{"formula": "triclinic CrV5(PO4)6", "sg": "P1", "xc": "r²SCAN+U", "bulk modulus B0 [GPa]": 161}
{"formula": "triclinic NiCo2Mn3(PO4)6", "sg": "P1", "xc": "r²SCAN+U", "bulk modulus B0 [GPa]": 129}
{"formula": "orthorhombic SbAu3", "sg": "Pmmn", "xc": "GGA-PBEsol", "bulk modulus B0 [GPa]": 109}
{"formula": "orthorhombic ZnNiSiO4", "sg": "Cmcm", "xc": "r²SCAN+U", "bulk modulus B0 [GPa]": 173}
{"formula": "triclinic C8H18N3OP", "sg": "P-1", "xc": "r²SCAN+rVV10", "bulk modulus B0 [GPa]": 11}
{"formula": "hexagonal copper chromium disulfide (CuCrS2)", "sg": "P63/mmc", "xc": "MACE-MPA-0 (machine-learned potential)", "bulk modulus B0 [GPa]": 76}
{"formula": "monoclinic BiSbTe4", "sg": "Cm", "xc": "r²SCAN+rVV10", "bulk modulus B0 [GPa]": 25}
{"formula": "Y2CuGa", "sg": "P21/m", "xc": "r²SCAN", "bulk modulus B0 [GPa]": 68}
{"formula": "TiMoN2", "sg": "P63/mmc", "xc": "r²SCAN", "bulk modulus B0 [GPa]": 328}
{"formula": "orthorhombic Co2Ni", "sg": "Pnma", "xc": "GGA-PBEsol", "bulk modulus B0 [GPa]": 241}
{"formula": "orthorhombic Zr2Br5Cl", "sg": "Amm2", "xc": "r²SCAN+D3(BJ)", "bulk modulus B0 [GPa]": 14}